DFT results

- In4PdY5 [P4/mmm]: r2SCAN EFG tensor eigenvalue V_zz for Pd 2.48 ×10²¹ V/m², Pd quadrupolar asymmetry parameter η_Q 0.00, unsigned quadrupole coupling constant (QCC) of Pd 39.6 MHz, highest-frequency Pd NQR line 11.9 MHz
- GaNb5Si2 [I4/mcm]: r2SCAN EFG tensor eigenvalue V_zz for Ga 1.75 ×10²¹ V/m², Ga quadrupolar asymmetry parameter η_Q 0.00, unsigned quadrupole coupling constant (QCC) of Ga 7.24 MHz, highest-frequency Ga NQR line 3.62 MHz, EFG tensor eigenvalue V_zz for Si 2.26 ×10²¹ V/m², Si quadrupolar asymmetry parameter η_Q 0.36